Crystal & Symmetry & Method & Result \\
\hline
MoMnCo4Ga2 & P4/mmm, tetragonal & r²SCAN & unit cell volume 98.24 Å³; number of atoms in the cell 8 \\
K4HClBr2 & P2/m, monoclinic & PBEsol & cell volume V 249.0 Å³; number of atoms in the cell 8 \\
CuAgS2C2O6F6 & R3, rhombohedral & rVV10 & cell volume (hexagonal axes) 736.3 Å³; number of formula units Z 3 \\
ZrTi2S & Cmcm, orthorhombic & r²SCAN & unit-cell volume 261.9 Å³; number of formula units Z 4 \\
half-Heusler ZrRuTe & - & r²SCAN & volume of the conventional unit cell 249.3 Å³; number of atoms in the cell 12 \\
PtGe2 & I4/mmm, tetragonal & PBEsol & volume of the unit cell 100.7 Å³; number of formula units Z 2 \\
InGa5BAs7 & R3m, rhombohedral & GFN1-xTB (tight binding) & unit cell volume (hexagonal axes) 947.5 Å³; number of formula units Z 3 \\
GdIr2 & Fd-3m, cubic & LAK & conventional cell volume 446.9 Å³; number of atoms in the cell 24 \\
BaZrN2 & P4/nmm, tetragonal & r²SCAN & unit-cell volume 146.1 Å³; number of formula units Z 2; volume per atom 18.26 Å³ \\
Ga2Al3As2SbP2 & Cm, monoclinic & PET-OMAD-S (machine-learned potential) & unit-cell volume 456.4 Å³; number of formula units Z 2 \\
zircon-type YPO4 & - & r²SCAN & unit cell volume (24 atoms) 287.3 Å³ \\
TiSiO4 & F-43m, cubic & r²SCAN & unit-cell volume 491.1 Å³; number of formula units Z 4 \\
Ni3AuS & Pm-3m, cubic & PBEsol & volume of the unit cell 67.64 Å³; number of formula units Z 1 \\
LaAl4 & I4/mmm, tetragonal & r²SCAN & unit cell volume (Z = 2) 212.2 Å³ \\
Cu2ZnSiTe4 & I-42m, tetragonal & HSE06+D3 & conventional cell volume (16 atoms) 408.2 Å³ \\
CsCl-type YAg & - & PET-OMAD-S (machine-learned potential) & unit cell volume 45.92 Å³; number of atoms in the cell 2 \\
LaZnAlGaPb & P4mm, tetragonal & r²SCAN & unit cell volume (20 atoms) 457.8 Å³; volume per atom 22.89 Å³ \\
CdLu3N & Pm-3m, cubic & TM & cell volume V 102.4 Å³; number of atoms in the cell 5 \\
NaAsSe2 & Pm, monoclinic & r²SCAN & unit cell volume (4 atoms) 102.6 Å³ \\
NiTiSiO5 & Pnma & r²SCAN & unit-cell volume 352.3 Å³; number of atoms in the cell 32; volume per atom 11.01 Å³ \\
Ta2Nb3CN4 & I4/mmm, tetragonal & PBEsol & conventional cell volume (Z = 2) 212.6 Å³; volume per atom 10.63 Å³ \\
TaCu3 & P4/mmm, tetragonal & LDA & unit-cell volume 50.19 Å³; number of formula units Z 1 \\
cubic perovskite PbZrO3 & - & AM05 & volume of the conventional unit cell 70.96 Å³; number of formula units Z 1 \\
ZrF4 & C2/c & r²SCAN & conventional cell volume 736.2 Å³; number of formula units Z 12; volume per atom 12.27 Å³ \\